At the r2SCAN+rVV10 level, F-43m BP(111)B on Cmcm InVO4(010) shows a W<sub>sep</sub> of 1.68 J m-2, a shortest interfacial contact distance of 1.43 Å and a dipole-induced potential shift at the interface of -1.59 eV.

At the r2SCAN+rVV10 level, cubic ZnGa<sub>2</sub>O<sub>4</sub>(110) on top of cubic MgAl<sub>2</sub>O<sub>4</sub>(110) shows a W<sub>sep</sub> of 4.48 J m-2, a shortest interfacial contact distance of 1.91 Å and a dipole-induced potential shift at the interface of 0.865 eV.

At the r2SCAN+rVV10 level, hexagonal GaS(0001) on top of cubic ScN(100) shows a W<sub>sep</sub> of 0.46 J m-2, a shortest interfacial contact distance of 2.95 Å and a dipole-induced potential shift at the interface of 0.09 eV.

At the r2SCAN+rVV10 level, antifluorite Rh<sub>2</sub>P(110) on top of cubic Pd<sub>3</sub>Sn(110) shows a W<sub>sep</sub> of 3.36 J m-2, a shortest interfacial contact distance of 2.18 Å and a contact potential difference Φ(film) − Φ(substrate) of 0.56 eV.

At the r2SCAN+rVV10 level, cubic AlP(110) on top of rhombohedral Y<sub>6</sub>WO<sub>12</sub>(01-12), lattice match 2 shows a W<sub>sep</sub> of 1.65 J m-2, a shortest interfacial contact distance of 1.77 Å and a dipole-induced potential shift at the interface of 2.55 eV.

According to r2SCAN+rVV10, cubic TiN(100) on top of trigonal Hf<sub>2</sub>N<sub>2</sub>S(0001) (remark: this method failed a lab check: work of separation) has a W<sub>sep</sub> of 1.75 J m-2.

At the r2SCAN+rVV10 level, orthorhombic NiGe(101) on top of fcc Cu(110), lattice match 2 shows a W<sub>sep</sub> of 3.13 J m-2, a shortest interfacial contact distance of 2.36 Å and a contact potential difference Φ(film) − Φ(substrate) of 0.417 eV.

At the r2SCAN+rVV10 level, Pm-3m KZnF3(110) on P42/mnm ZnF2(100) shows a W<sub>sep</sub> of 1.10 J m-2, a shortest interfacial contact distance of 1.98 Å and a dipole-induced potential shift at the interface of -0.615 eV.

At the r2SCAN+rVV10 level, scheelite CaWO<sub>4</sub>(001) on top of tetragonal ZrO<sub>2</sub>(001) shows a W<sub>sep</sub> of 2.18 J m-2, a shortest interfacial contact distance of 2.34 Å and a dipole-induced potential shift at the interface of -0.312 eV.

According to r2SCAN+rVV10, fcc Au(111) on top of cubic ZrO<sub>2</sub>(110), lattice match 2 (remark: this method failed a lab check: work of separation) has a W<sub>sep</sub> of 0.972 J m-2.

According to r2SCAN+rVV10, cubic LiBr(100) on top of tetragonal Zn<sub>3</sub>P<sub>2</sub>(001) has a W<sub>sep</sub> of 0.375 J m-2, a shortest interfacial contact distance of 2.55 Å and a dipole-induced potential shift at the interface of -1.22 eV.

According to r2SCAN+rVV10, Fm-3m HfN(100) on P213 FeSi(100) (remark: this method failed a lab check: work of separation) has a W<sub>sep</sub> of 4.36 J m-2.

According to r2SCAN+rVV10, cubic TaN(100) on top of fcc Co(111), lattice match 2 has a W<sub>sep</sub> of 3.14 J m-2, a shortest interfacial contact distance of 2.47 Å and a contact potential difference Φ(film) − Φ(substrate) of -1.97 eV.

At the r2SCAN+rVV10 level, P-31m SrSb2O6(10-12) on Pnna GeAsSe(001), fit 2 shows a W<sub>sep</sub> of 0.327 J m-2, a shortest interfacial contact distance of 2.71 Å and a dipole-induced potential shift at the interface of 0.828 eV.

According to r2SCAN+rVV10, the Ag(001)–B-terminated W<sub>2</sub>B(001) interface has a W<sub>sep</sub> of 2.40 J m-2, a W<sub>ad</sub> (capped at 2γ_metal) of 2.40 J m-2, an equilibrium contact angle of 31 ° and an interfacial spacing d of 1.69 Å.

According to r2SCAN+rVV10, α-Al(110) on top of tetragonal AgAlS<sub>2</sub>(101) (remark: this method failed a lab check: work of separation) has a W<sub>sep</sub> of 1.36 J m-2.

According to r2SCAN+rVV10, hexagonal Cr<sub>2</sub>AlC(0001) on top of cubic Nb<sub>3</sub>Ge(111) has a W<sub>sep</sub> of 4.44 J m-2, a shortest interfacial contact distance of 2.46 Å and a contact potential difference Φ(film) − Φ(substrate) of 0.83 eV.

According to r2SCAN+rVV10, Fd-3m La2Zr2O7(110) on Fm-3m Mg2Si(110) has a W<sub>sep</sub> of 0.83 J m-2, a shortest interfacial contact distance of 1.95 Å and a dipole-induced potential shift at the interface of -1.17 eV.

At the r2SCAN+rVV10 level, rock-salt KH(110) on top of hexagonal ZnO(11-20) shows a W<sub>sep</sub> of 1.27 J m-2, a shortest interfacial contact distance of 1.61 Å and a dipole-induced potential shift at the interface of -2.52 eV.

According to r2SCAN+rVV10, P63/mmc MoTe2(0001) on Pa-3 RuTe2(111) has a W<sub>sep</sub> of 0.409 J m-2, a shortest interfacial contact distance of 3.53 Å and a dipole-induced potential shift at the interface of -0.361 eV.

At the r2SCAN+rVV10 level, P63/mmc MnTe(0001) on P-421m BaSe3(100) shows a W<sub>sep</sub> of 1.22 J m-2, a shortest interfacial contact distance of 2.61 Å and a dipole-induced potential shift at the interface of 0.83 eV.

At the r2SCAN+rVV10 level, TiO<sub>2</sub>(112) [I4<sub>1</sub>/amd] on top of tetragonal BaO<sub>2</sub>(001) shows a W<sub>sep</sub> of 0.61 J m-2, a shortest interfacial contact distance of 2.75 Å and a dipole-induced potential shift at the interface of 0.76 eV.

According to r2SCAN+rVV10, body-centered tetragonal In(001) on top of pyrite-type PdSb<sub>2</sub>(100) has a W<sub>sep</sub> of 1.15 J m-2, a shortest interfacial contact distance of 2.70 Å and a contact potential difference Φ(film) − Φ(substrate) of -0.63 eV.

According to r2SCAN+rVV10, Pm-3m TmTl(110) on Pm-3n Nb3Ge(110) has a W<sub>sep</sub> of 2.88 J m-2, a shortest interfacial contact distance of 2.86 Å and a contact potential difference Φ(film) − Φ(substrate) of 0.19 eV.

According to r2SCAN+rVV10, scheelite-type ZrGeO<sub>4</sub>(001) on top of rhombohedral Bi<sub>2</sub>Se<sub>3</sub>(0001) has a W<sub>sep</sub> of 0.310 J m-2, a shortest interfacial contact distance of 3.06 Å and a dipole-induced potential shift at the interface of 0.139 eV.

According to r2SCAN+rVV10, hexagonal ZnO(11-20) on top of orthorhombic CaTiO<sub>3</sub>(010) has a W<sub>sep</sub> of 2.27 J m-2, a shortest interfacial contact distance of 1.94 Å and a dipole-induced potential shift at the interface of -0.0314 eV.

According to r2SCAN+rVV10, P-3m1 Hf2N2S(0001) on P-3m1 MgI2(0001) has a W<sub>sep</sub> of 0.250 J m-2, a shortest interfacial contact distance of 3.56 Å and a dipole-induced potential shift at the interface of 0.226 eV.

According to r2SCAN+rVV10, tetragonal Ti<sub>3</sub>Ge(100) on top of tetragonal MoSi<sub>2</sub>(001) has a W<sub>sep</sub> of 3.77 J m-2, a shortest interfacial contact distance of 2.37 Å and a contact potential difference Φ(film) − Φ(substrate) of -0.70 eV.

At the r2SCAN+rVV10 level, the In(101)–MoC(10−10) interface shows a W<sub>sep</sub> of 2.08 J m-2, a W<sub>ad</sub> (capped at 2γ_metal) of 1.03 J m-2, an equilibrium contact angle of 0 ° and an interfacial spacing d of 2.14 Å.

According to r2SCAN+rVV10, Cmcm Y3Ge4(001) on I41/amd Mg2NF(101) (remark: this method failed a lab check: work of separation) has a W<sub>sep</sub> of 1.58 J m-2.

According to r2SCAN+rVV10, tetragonal Zr<sub>2</sub>Si(001) on top of cubic NbO(100) has a W<sub>sep</sub> of 4.30 J m-2, a shortest interfacial contact distance of 2.03 Å and a contact potential difference Φ(film) − Φ(substrate) of 1.24 eV.

According to r2SCAN+rVV10, cubic GaP(110) on top of monoclinic Y<sub>2</sub>MoO<sub>6</sub>(100), lattice match 2 has a W<sub>sep</sub> of 0.532 J m-2, a shortest interfacial contact distance of 1.62 Å and a dipole-induced potential shift at the interface of 0.0112 eV.